* MnHg3Se4 [P-43m], spins alternating (110) planes: hybrid DFT (HSE06) (remark: doubtful: it includes the strain energy of another functional's geometry) total energy relative to the ferromagnetically initialized calculation 20.87 meV per Mn atom
* Ti2Ta2NbB6 [Cmmm]: DFT (r2SCAN) density of states at the Fermi energy 0.18 per eV per atom
* Gd<sub>2</sub>BiO<sub>2</sub>(103) grown on RbDyS<sub>2</sub>(10-14): r2SCAN+rVV10 (remark: this method failed a lab check: work of separation) work of separation 1.20 J/m²
* NbPt<sub>9</sub>Zn<sub>2</sub> [P4/mmm, #123]: DFT (r2SCAN) principal EFG component V<sub>zz</sub> at the Nb site -0.25 ×10²¹ V/m², EFG asymmetry parameter η at the Nb site 0.00, unsigned quadrupole coupling constant (QCC) of Nb 1.96 MHz, highest NQR transition frequency for Nb 0.327 MHz, principal EFG component V<sub>zz</sub> at the Zn site 0.39 ×10²¹ V/m², EFG asymmetry parameter η at the Zn site 0.00
* Tb<sub>3</sub>Tl<sub>5</sub>(001) surface [Cmcm, #63], Tl termination above 2 Tb and, on the other side, TbTl<sub>3</sub> termination above Tl: DFT (r2SCAN) surface energy γ̄ (mean of top and bottom surfaces) 0.86 J/m², mean tensile surface stress averaged over in-plane directions 1.4 N/m
* RbNp2Cl11 [Ibam]: r2SCAN+U principal EFG component V<sub>zz</sub> at the Rb site 1.08 ×10²¹ V/m², EFG asymmetry parameter η at the Rb site 0.61, unsigned quadrupole coupling constant (QCC) of Rb 3.48 MHz, highest NQR transition frequency for Rb 1.84 MHz
* Ti<sub>3</sub>Au<sub>4</sub>Al<sub>2</sub> [P-3m1, #164]: DFT (r2SCAN) shear modulus of elasticity 30.8 GPa, E 86.1 GPa, Poisson's ratio 0.40, mass density 10.9 g/cm^3, B 144 GPa, universal elastic anisotropy index 8.0
* Ga<sub>3</sub>NAs<sub>2</sub> [Imm2, #44]: WC volume per atom 19 Å3/atom
* Ba<sub>2</sub>Mg(BO<sub>3</sub>)<sub>2</sub> [R-3m, #166]: DFT (r2SCAN) incompressibility 99 GPa
* RbGaAl<sub>2</sub>Br<sub>8</sub> [R-3, #148]: r2SCAN+rVV10 E<sub>f</sub> -1.3 eV per atom
* C2ClNO [P-1], at 1.5 GPa: HSE06+D3 maximum distance from C to its first-shell neighbors 1.194 Å, volume change -13.86 %
* LaRu2Sn2B [P4/mmm]: DFT (r2SCAN) principal EFG component V<sub>zz</sub> at the La site -1.10 ×10²¹ V/m², EFG asymmetry parameter η at the La site 0.00, unsigned quadrupole coupling constant (QCC) of La 5.50 MHz, highest NQR transition frequency for La 1.18 MHz, principal EFG component V<sub>zz</sub> at the Ru site 3.59 ×10²¹ V/m², EFG asymmetry parameter η at the Ru site 0.14
* MnNbVSe<sub>4</sub> [Cm, #8]: DFT (r2SCAN) resistivity–mean free path product along the worst axis 407 ×10⁻¹⁶ Ω m²
* Zn(NO<sub>3</sub>)<sub>2</sub>·2H<sub>2</sub>O [P2<sub>1</sub>/c, #14]: r2SCAN+rVV10 calculated minimum direct band gap 3.89 eV
* MgTiO<sub>3</sub>(0001) (ilmenite type) with a Pt(111) overlayer: r2SCAN+rVV10 with HSE06 band edges φ<sub>Bn</sub> 3.20 eV
* ErFeC<sub>2</sub> [Amm2, #38]: DFT (r2SCAN) net magnetisation without the 4f contribution 0.00 μB per formula unit
* alpha-vanadia [Pmmn, #59], sheared by +4.5% between the [001] and [010] axes: rSCAN orientationally averaged effective hole mass (harmonic average) 2.513 m₀
* Ba<sub>4</sub>PtAs [I4/mcm, #140]: DFT (r2SCAN) mean atoms-in-molecules (AIM) basin volume for Ba 34.2 Å³, mean atoms-in-molecules (AIM) basin volume for Pt 54.2 Å³, mean atoms-in-molecules (AIM) basin volume for As 47.5 Å³
* Ba<sub>2</sub>Ag<sub>3</sub>AuSb<sub>4</sub> [P-4m2, #115]: r2SCAN+rVV10 volume per atom 27 Å3/atom
* CdSiAsP [I2<sub>1</sub>2<sub>1</sub>2<sub>1</sub>, #24]: hybrid DFT (HSE06) calculated minimum direct band gap 1.83 eV
* diamond cubic elemental silicon, vanadium interstitial neighboring substitutional gold: hybrid DFT (HSE06) (remark: shallow levels aren't counted) highest stable charge state 2 e, lowest stable charge state -1 e
* RbNp(AsO4)2 [R-3]: r2SCAN+U calculated minimum direct band gap 1.83 eV, calculated E<sub>g</sub> (with SOC) 1.51 eV
* La2GeO4(CO3) [P-1], at 600 K: DFT (r2SCAN) κ<sub>L</sub> along a 1.4 W/(m·K), κ<sub>ph</sub> ∥ b 1.4 W/(m·K), lattice thermal conductivity along [001] 1.3 W/(m·K)
* Fm-3m TbAs(100) on Fm-3m NaBr(100): r2SCAN+rVV10 with HSE06 band edges (remark: this method failed a lab check: a barrier's change between two metals on one substrate; 4f levels left out) φ<sub>Bn</sub> 1.40 eV, φ<sub>Bp</sub> 3.94 eV